| Compound | Space group | Case | Theory | Remark | Result |
|---|---|---|---|---|---|
| orthorhombic S4Zr3 | No. 65 | - | r2SCAN | - | bandwidth of hyperbolic dispersion 0.00 eV; C* (CIE L*C*h) 46; CIELAB L* 79; a* value -1; b* color value (+ yellow, − blue) 46; plasma energy (minimum over polarisation directions) 4.58 eV |
| monoclinic Ag3La6Zn | No. 11 | - | r2SCAN | - | computed energy gap 0.00 eV |
| monoclinic In5Rh2Sc4 | No. 10 | - | r2SCAN | - | elastic stiffness constant C11 143 GPa; elastic stiffness constant C12 49.6 GPa; elastic stiffness constant C13 54.8 GPa; elastic stiffness constant C22 110 GPa; elastic stiffness constant C23 57.5 GPa; elastic stiffness constant C33 144 GPa |
| orthorhombic Ag4Cl7Rb | No. 71 | - | r2SCAN+rVV10 | - | wavelength at the reflectance minimum 520 nm; reflectivity at the dip wavelength 1 % |
| Hf2ZrSe5Te | Cm | - | rev-vdW-DF2 | - | DOS near EF (about ±0.4 eV) 0.162 states/eV per atom |
| orthorhombic Ga2PdYb | No. 63 | - | r2SCAN | metallic, and in good metals electrons carry most of the heat | bulk-to-shear modulus ratio 2.51; longitudinal acoustic velocity 3.82 km/s; vt 1.95 km/s; mean sound velocity vm 2.18 km/s; Debye temp. 246 K; amorphous limit of the lattice thermal conductivity 0.62 W/(m·K) |
| monoclinic ordered Sn0.5Ge0.5Se0.5Te0.5 | No. 6 | freestanding sheet, 1L nanosheet | r2SCAN+rVV10 | doubtful | conduction band minimum below the vacuum level 3.37 eV |
| cubic AuCaPt4 | No. 216 | - | r2SCAN | - | elastic stiffness constant C11 222 GPa; elastic stiffness constant C12 140 GPa; elastic stiffness constant C44 75.5 GPa |